ZnInGa (space group P4/nmm) by r²SCAN → E_above_hull 73 meV atom⁻¹, atomization energy per atom 2.17 eV per atom, DOS(EF) 0.34 per eV per atom, γ_bare 2.40 mJ/(mol K²), mass per unit volume 7.08 g/cm³
Ag₂TaF₈ (space group C2/m) by r2SCAN+rVV10 → E_above_hull 41 meV atom⁻¹, atomization energy per atom 4.47 eV per atom, DOS(EF) 0.11 per eV per atom, γ_bare 2.9 mJ/(mol K²), mass per unit volume 5.80 g/cm³, formation enthalpy with spin-orbit coupling -2.487 eV per atom
TiVRuAl (space group F4̄3m) by r²SCAN → E_above_hull 46 meV atom⁻¹, atomization energy per atom 5.37 eV per atom, DOS(EF) 0.77 per eV per atom, γ_bare 7.20 mJ/(mol K²), mass per unit volume 6.50 g/cm³
Ba₄AuIn₂ (space group I4/mmm) by r²SCAN → E_above_hull 62 meV atom⁻¹, atomization energy per atom 2.86 eV per atom, DOS(EF) 0.71 per eV per atom, γ_bare 11.76 mJ/(mol K²), mass per unit volume 5.74 g/cm³, formation enthalpy with spin-orbit coupling -0.515 eV per atom
TiNiZn₂ (space group I4/mmm) by r²SCAN → E_above_hull 29 meV atom⁻¹, atomization energy per atom 3.37 eV per atom, DOS(EF) 0.45 per eV per atom, γ_bare 4.28 mJ/(mol K²), mass per unit volume 7.35 g/cm³
Mg3Au (space group P63cm) by r²SCAN → E_above_hull 0.0 meV atom⁻¹, atomization energy per atom 2.57 eV per atom, DOS(EF) 0.28 per eV per atom, γ_bare 2.64 mJ/(mol K²), mass per unit volume 5.64 g/cm³, formation enthalpy with spin-orbit coupling -0.454 eV per atom
Mg₄HfPd₅ (space group P4/mmm) by r²SCAN → E_above_hull 15 meV atom⁻¹, atomization energy per atom 4.08 eV per atom, DOS(EF) 0.45 per eV per atom, γ_bare 10.7 mJ/(mol K²), mass per unit volume 8.21 g/cm³, formation enthalpy with spin-orbit coupling -0.703 eV per atom
SrAg3Se3 (space group R-3) by r2SCAN+rVV10 → E_above_hull 100 meV atom⁻¹, atomization energy per atom 3.46 eV per atom, DOS(EF) 0.65 per eV per atom, γ_bare 10.71 mJ/(mol K²), mass per unit volume 6.15 g/cm³
CrPd₅Bi (space group P4/mmm) by r²SCAN → E_above_hull 27 meV atom⁻¹, atomization energy per atom 3.93 eV per atom, DOS(EF) 0.73 per eV per atom, γ_bare 12.04 mJ/(mol K²), mass per unit volume 10.92 g/cm³, formation enthalpy with spin-orbit coupling -0.156 eV per atom
HfRu₃B (space group Pm3̄m) by r²SCAN → E_above_hull 19 meV atom⁻¹, atomization energy per atom 6.81 eV per atom, DOS(EF) 0.40 per eV per atom, γ_bare 4.75 mJ/(mol K²), mass per unit volume 11.95 g/cm³, formation enthalpy with spin-orbit coupling -0.517 eV per atom
Nb₃WMo₄ (space group P4/mmm) by r²SCAN → E_above_hull 10 meV atom⁻¹, atomization energy per atom 6.34 eV per atom, DOS(EF) 0.52 per eV per atom, γ_bare 9.76 mJ/(mol K²), mass per unit volume 10.68 g/cm³, formation enthalpy with spin-orbit coupling -0.109 eV per atom
monoclinic Cr₅Te₈ by r2SCAN+rVV10 → E_above_hull 0.0 meV atom⁻¹, atomization energy per atom 3.42 eV per atom, DOS(EF) 0.28 per eV per atom, γ_bare 8.7 mJ/(mol K²), mass per unit volume 6.48 g/cm³, formation enthalpy with spin-orbit coupling -0.440 eV per atom
Ta2NbC2 (space group C2/c) by r²SCAN → E_above_hull 52 meV atom⁻¹, atomization energy per atom 8.17 eV per atom, DOS(EF) 0.33 per eV per atom, γ_bare 3.90 mJ/(mol K²), mass per unit volume 12.27 g/cm³, formation enthalpy with spin-orbit coupling -0.653 eV per atom
Sc₂ON (space group R3̄m) by r²SCAN → E_above_hull 0.0 meV atom⁻¹, atomization energy per atom 6.69 eV per atom, DOS(EF) 0.27 per eV per atom, γ_bare 2.56 mJ/(mol K²), mass per unit volume 4.46 g/cm³
Fe₂AlSi (space group P4/mmm) by r²SCAN → E_above_hull 28 meV atom⁻¹, atomization energy per atom 4.65 eV per atom, DOS(EF) 0.65 per eV per atom, γ_bare 6.16 mJ/(mol K²), mass per unit volume 6.43 g/cm³
Cu₂TiAl (space group P6₃/mmc) by r²SCAN → E_above_hull 57 meV atom⁻¹, atomization energy per atom 4.30 eV per atom, DOS(EF) 0.39 per eV per atom, γ_bare 3.72 mJ/(mol K²), mass per unit volume 6.05 g/cm³